First-principles data

Compound & Space group & System & Theory & Remark & Result & experiment \\
\hline
Sc$_2$CoGa & Amm2 & - & r²SCAN & - & crystallographic density D$_x$ 5.04 g/cm^3; formation energy with respect to competing phases 137 meV per atom; cohesive energy E$_c$ 4.30 eV per atom; density of states at the Fermi level 0.86 per eV per atom & - \\
GaSe & P-6m2 & interstitial H & r2SCAN+rVV10 with HSE06 band edges & - & (+/-) defect level above the top of the valence band 0.74 eV; (+/-) defect level below the bottom of the conduction band 1.10 eV & - \\
carlfriesite (CaTe$_3$O$_8$) & - & - & r²SCAN & - & rms displacement u$_{rms}$ of Ca along [100] at T = 298 K 0.084 angstrom; rms displacement u$_{rms}$ of Ca along [010] at T = 298 K 0.083 angstrom; rms vibrational amplitude of calcium in the c direction at 298 K 0.091 angstrom; rms displacement u$_{rms}$ of Te along [100] at T = 298 K 0.075 angstrom; rms displacement u$_{rms}$ of Te along [010] at T = 298 K 0.072 angstrom; rms vibrational amplitude of tellurium in the c direction at 298 K 0.067 angstrom & - \\
MgAl2TiO6 & R3 & Si on Al's site, site 3a at 0 0 0.21 & r2SCAN with HSE06 band edges & - & zero-phonon line for hole capture in charge state 0 4.39 eV; relaxation energy for hole capture in charge state 0 0.45 eV; mean phonon energy E$_{ph}$ for capture of a hole by the 0 charge state 84 meV; lower limit on the Huang–Rhys factor for hole capture by a center of charge 0 5.4; ΔE$_b$ (classical, nonradiative hole capture, q = 0) 8.59 eV; emission maximum assuming radiative hole capture by a center of charge 0 3.94 eV & - \\
Sr$_2$BiV$_3$O$_{11}$ & P$\bar{1}$ & H in an interstitial position (H$_{\mathrm{i}}$), at the defect's most favorable μ limit & r2SCAN with HSE06 band edges & - & defect formation energy ΔH$_D$,q (q = +1, E$_F$ = E$_V$) -1.61 eV; defect formation energy ΔH$_D$,q (q = 0, E$_F$ = E$_V$) 1.20 eV; defect formation energy ΔH$_D$,q (q = -1, E$_F$ = E$_V$) 5.03 eV; defect formation energy ΔH$_D$,q (q = -2, E$_F$ = E$_V$) 9.13 eV & - \\
Y$_6$CS$_5$ & C2/m & - & r²SCAN & - & mean Y Bader volume 15.0 Å^3; mean C Bader volume 21.6 Å^3; mean S Bader volume 26.9 Å^3 & - \\
Cu2HgSnSe3S & Cm & - & HSE & - & theoretical smallest direct band-gap energy E$_g$,dir 0.41 eV; theoretical E$_g$ (with SOC) 0.36 eV & - \\
carlinite (Tl$_2$S) & - & - & HSE & it relaxed far from the starting structure & heat of formation -0.37 eV per atom & Tl2S (anti-CdI2 type): formation enthalpy -97 kJ/mol, or -0.335 eV/atom \\
CaIr$_2$Al$_3$ & Cmcm & - & r²SCAN & - & n(Ir 5d) per atom summed over filled states 8.3; barycentre of the filled part of the Ir 5d band referenced to the Fermi energy -3.09 eV; n(Al 3p) per atom summed over filled states 2.3; barycentre of the filled part of the Al 3p band referenced to the Fermi energy -3.57 eV & - \\
CuNi$_2$Sn & P4/mmm & - & TASK & - & theoretical E$_g$ 0.00 eV & - \\
GdNi & Cmcm & - & r²SCAN & - & mean net atomic charge of Gd from Bader analysis 1.27 e; mean net atomic charge of Ni from Bader analysis -1.27 e & - \\
AgCd$_2$AlO$_4$ & I$\bar{4}$2m & - & r²SCAN & - & wavenumber shift per unit pressure of the highest-lying mode 8.6 cm-1/GPa; Grüneisen constant of the highest-frequency vibration 1.31; min. Grüneisen γ (modes ≥ 50 cm-1) -3.6; bulk modulus of elasticity 108 GPa & - \\
Ag3TaSe2Te2 & Cmm2 & - & HSE & - & theoretical E$_g$ 2.03 eV & - \\
KOH & P21/c & - & SCAN & - & heat of formation -1.47 eV per atom & KOH (monoclinic, P21/m): formation enthalpy -424.7 kJ/mol (298.15 K) \\
BaGeSi3O9 & P-6c2 & electrons & r2SCAN with spin–orbit coupling & - & peak relaxation-time-normalized power factor at 300 K 3.1 ×10¹⁰ W/(m K² s); peak relaxation-time-normalized power factor at 600 K 8.2 ×10¹⁰ W/(m K² s); peak relaxation-time-normalized power factor at 900 K 16 ×10¹⁰ W/(m K² s) & - \\
YLi$_4$Ag & F$\bar{4}$3m & - & GGA-PBEsol & - & isotropic shear modulus μ (Hill approximation) 8.82 GPa; isotropic Young's modulus in the Voigt–Reuss–Hill (VRH) scheme 24.24 GPa; elastic constant C$_{11}$ 43.56 GPa; elastic constant C$_{12}$ 26.72 GPa; elastic constant C$_{44}$ 9.09 GPa; VRH Poisson's ratio 0.375 & - \\